Q: What does r2SCAN give for LaCoNi2 intermetallic (R-3m, #166)?
A: The energy above hull is 42 meV/atom, the cohesive energy is 4.66 eV/atom, the states at Fermi level is 0.63 per eV per atom, the unenhanced Sommerfeld coefficient is 5.92 mJ/(mol K²) and the density is 7.43 g/cm³.

Q: What does r2SCAN give for In3Ga2Bi (Pn-3m)?
A: The energy above hull is 113 meV/atom, the cohesive energy is 2.44 eV/atom, the states at Fermi level is 0.50 per eV per atom, the unenhanced Sommerfeld coefficient is 7.02 mJ/(mol K²), the density is 7.09 g/cm³ and the formation energy with spin-orbit coupling is 0.089 eV/atom.

Task: estimate the r2SCAN result for Mo2NiRh9 intermetallic (P-1, #2).
Answer: energy above hull 84 meV/atom, cohesive energy 5.51 eV/atom, states at Fermi level 1.04 per eV per atom, unenhanced Sommerfeld coefficient 29.4 mJ/(mol K²) and density 11.84 g/cm³

Q: What does r2SCAN give for C12A7 electride (C12A7:e-) (Ca6Al7O16)?
A: The energy above hull is 0.0 meV/atom, the cohesive energy is 6.14 eV/atom, the states at Fermi level is 0.07 per eV per atom, the unenhanced Sommerfeld coefficient is 5.2 mJ/(mol K²) and the density is 2.64 g/cm³.

Q: What does r2SCAN give for Y2Zn3Ga5 intermetallic (Ibam, #72)?
A: The energy above hull is 23 meV/atom, the cohesive energy is 3.17 eV/atom, the states at Fermi level is 0.24 per eV per atom, the unenhanced Sommerfeld coefficient is 5.6 mJ/(mol K²) and the density is 6.63 g/cm³.

Q: What does r2SCAN give for strontium iridium aluminum silicide (SrIrAl4Si2) (P4/mmm, #123)?
A: The energy above hull is 0.0 meV/atom, the cohesive energy is 4.69 eV/atom, the states at Fermi level is 0.22 per eV per atom, the unenhanced Sommerfeld coefficient is 4.08 mJ/(mol K²), the density is 4.98 g/cm³ and the formation energy with spin-orbit coupling is -0.608 eV/atom.

Q: What does r2SCAN give for calcium zinc silicide (CaZnSi) (P63/mmc, #194)?
A: The energy above hull is 0.0 meV/atom, the cohesive energy is 3.27 eV/atom, the states at Fermi level is 0.14 per eV per atom, the unenhanced Sommerfeld coefficient is 0.96 mJ/(mol K²) and the density is 3.51 g/cm³.

Task: estimate the r2SCAN result for Mg2Ag2Zn15 intermetallic (R-3m, #166).
Answer: energy above hull 36 meV/atom, cohesive energy 1.68 eV/atom, states at Fermi level 0.25 per eV per atom, unenhanced Sommerfeld coefficient 11.4 mJ/(mol K²) and density 7.02 g/cm³